DFT results

r²SCAN gives LaNiRhIn2 [P4/nmm] a states at the Fermi level per eV per atom of its element (La 5d) of 0.85, a states at the Fermi level per eV per atom of its element (La 4f) of 0.072, a states at the Fermi level per eV per atom of its element (Ni 3d) of 0.54, a states at the Fermi level per eV per atom of its element (Rh 4d) of 0.31, a states at the Fermi level per eV per atom of its element (In 5s) of 0.037 and a states at the Fermi level per eV per atom of its element (In 5p) of 0.46.
HSE06 gives the (100) surface of triclinic WO3 [P-1] (ending in half a plane of O over O and W, from the bulk band edges) a surface ionization energy of 8.90 eV.
r²SCAN predicts that gallium on the lead site (next to 6 S) in ordered PbS0.75Se0.25 [R-3m] (1 out of 16) has a calculated widest gap near the Fermi level of 0.489 eV and a calculated gap between filled and empty levels of 0.000 eV.
MS0 predicts that Sr4PbTeSe4 [I4/m] (remark: doubtful: it includes the strain energy of another functional's geometry) has an energy of formation of -1.82 eV per atom.
r²SCAN predicts that NiPt6Cu2 [Fmmm] has a mean Bader basin volume (Ni) of 9.9 Å³, a mean Bader basin volume (Pt) of 16.1 Å³ and a mean Bader basin volume (Cu) of 9.9 Å³.
r2SCAN+rVV10 gives NH4Cl [P63mc] a volume of 16.5 Å³ per atom.
MS0 predicts that ScIr2AgB2 [Cmmm] (remark: doubtful: it includes the strain energy of another functional's geometry) has an energy of formation of -0.24 eV per atom.
r²SCAN predicts that Hf6Fe5Rh [Immm] has a volume of 15.8 Å³ per atom.
r2SCAN+rVV10 gives TlGeON [Pca21] a field gradient Vzz (Tl) of -12.1 ×10²¹ V/m², a field gradient's asymmetry (Tl) of 0.98, a field gradient Vzz (Ge) of -5.49 ×10²¹ V/m², a field gradient's asymmetry (Ge) of 0.37, a quadrupole coupling size (Ge) of 26.0 MHz and a highest NQR line (Ge) of 4.29 MHz.
r²SCAN predicts that Mn2Ni3As [R-3m] has an electrons per atom (filled shells, As 4p) of 3.9 and a band centre from the Fermi level (filled shells, As 4p) of -5.55 eV.
HSE06 predicts that Y4CoInGe4 [C2/m] has a calculated band gap of 0.00 eV.
HSE06 predicts that the (10-3) surface of BaY2Si2O7F2 [P-1] (ending in half a plane of O over half a plane of O and F, from the bulk band edges) has a surface electron affinity of 1.20 eV.
r2SCAN+SOC predicts that conduction-band electrons in SrCu2GeSe4 [Ama2] (remark: The undoped crystal's own electrons and holes change the coefficient by 10 μV/K or more up to 10¹⁸ per cm³ at 900 K, and the second set's often at heavier doping and lower temperature too. Those values hang on the gap, and on giving electrons and holes the same relaxation time. r2SCAN usually makes a gap too narrow. HSE06 gives these bands a gap of 1.70 eV) has a highest power factor over relaxation time (300 K) of 7.5 ×10¹⁰ W/(m K² s), a highest power factor over relaxation time (600 K) of 19 ×10¹⁰ W/(m K² s) and a highest power factor over relaxation time (900 K) of 27 ×10¹⁰ W/(m K² s).
r2SCAN shifted to the HSE06 gap+SOC predicts that Rb3KZn2Pb2 [Pm] has a calculated onset above band gap of 0.32 eV, an onset of direct absorption at 10 per μm of 1.28 eV, a direct absorption at 589 nm of 64 per μm and an efficiency of an ideal solar cell 0.5 μm thick by direct absorption of 11.4 %.
HSE06+SOC gives BeZnSi2As4 [I-4] a undoped Seebeck coefficient with scattering by density of states (900 K) of 47 μV/K.
r2SCAN+U predicts that K2VF5·H2O [C2/c] has a quadrupole coupling size (V) of 11.5 MHz, a highest NQR line (V) of 2.45 MHz, a field gradient Vzz (O) of -13.6 ×10²¹ V/m², a field gradient's asymmetry (O) of 0.65, a quadrupole coupling size (O) of 8.44 MHz and a highest NQR line (O) of 2.37 MHz.